{"formula": "TlCuTe", "sg": "P-6m2", "xc": "r2SCAN+rVV10", "main component V_zz of the EFG tensor at Tl [×10²¹ V/m²]": -2.03, "EFG asymmetry parameter η at the Tl site": 0.00, "main component V_zz of the EFG tensor at Cu [×10²¹ V/m²]": 7.96, "EFG asymmetry parameter η at the Cu site": 0.00, "magnitude of the Cu quadrupole coupling constant [MHz]": 42.3, "highest Cu NQR frequency [MHz]": 21.2}
{"formula": "Pt2GaBi", "sg": "P21/m", "xc": "r2SCAN meta-GGA", "main component V_zz of the EFG tensor at Ga [×10²¹ V/m²]": -6.82, "EFG asymmetry parameter η at the Ga site": 0.58, "magnitude of the Ga quadrupole coupling constant [MHz]": 28.2, "highest Ga NQR frequency [MHz]": 14.9, "main component V_zz of the EFG tensor at Bi [×10²¹ V/m²]": -2.43}
{"formula": "Y2Ir5Ga4", "sg": "Fmmm", "xc": "r2SCAN meta-GGA", "main component V_zz of the EFG tensor at Y [×10²¹ V/m²]": 4.37, "EFG asymmetry parameter η at the Y site": 0.93, "main component V_zz of the EFG tensor at Ga [×10²¹ V/m²]": -11.3, "EFG asymmetry parameter η at the Ga site": 0.71, "magnitude of the Ga quadrupole coupling constant [MHz]": 46.6, "highest Ga NQR frequency [MHz]": 25.2}
{"formula": "V4C3As", "sg": "P63/mmc", "xc": "r2SCAN meta-GGA", "main component V_zz of the EFG tensor at As [×10²¹ V/m²]": -10.7, "EFG asymmetry parameter η at the As site": 0.00, "magnitude of the As quadrupole coupling constant [MHz]": 80.4, "highest As NQR frequency [MHz]": 40.2}